Within PBE+D3(BJ), Si2N2O (Imm2) is found to have a volume of the conventional unit cell (10 atoms) of 120.2 Å³.

RuCu<sub>2</sub>O<sub>5</sub> (I4mm) was studied in rev-vdW-DF2, where its volume of the conventional unit cell (16 atoms) equals 266.8 Å³.

Within DFT (PBE), Ti3Rh (P4/mmm) is found to have a volume of the conventional unit cell of 63.80 Å³ and a number of formula units Z of 1.

Within mBEEF, RhCuAl<sub>3</sub> (I4mm) is found to have a volume of the conventional unit cell (Z = 2) of 137.0 Å³.

Tb3HfS6 (P21/m) was studied in r2SCAN+rVV10, where its volume of the conventional unit cell equals 405.4 Å³, its number of atoms in the cell equals 20 and its volume per atom equals 20.27 Å³.

Sc2Ti4In3C3 (C2/c) was studied in r2SCAN meta-GGA, where its volume of the conventional unit cell equals 768.5 Å³ and its number of formula units Z equals 4.

CdCo<sub>2</sub>O<sub>3</sub> (P3m1) was studied in DFT (PBE) (remark: not the ground state), where its volume of the conventional unit cell (Z = 1) equals 78.90 Å³ and its volume per atom equals 13.15 Å³.

TaNb<sub>3</sub>P<sub>4</sub> (Pmm2) was studied in r2SCAN meta-GGA, where its volume of the conventional unit cell (8 atoms) equals 127.7 Å³.

potassium fluoride (KF) (Fm-3m) was studied in SCAN, where its volume of the conventional unit cell equals 147.4 Å³, its number of atoms in the cell equals 8 and its volume per atom equals 18.42 Å³.

In<sub>5</sub>Ga<sub>2</sub>As<sub>3</sub>P<sub>4</sub> (R3m) was studied in DFT (PBEsol), where its volume of the conventional unit cell (hexagonal axes, Z = 3) equals 1051 Å³.

HfZrTiPd<sub>4</sub>As<sub>4</sub> (Pm) was studied in r2SCAN meta-GGA, where its volume of the conventional unit cell (Z = 1) equals 193.1 Å³ and its volume per atom equals 17.55 Å³.

Within DFT (PBEsol), magnesium oxide (MgO) (P4<sub>2</sub>/mnm) is found to have a volume of the conventional unit cell (Z = 4) of 99.26 Å³.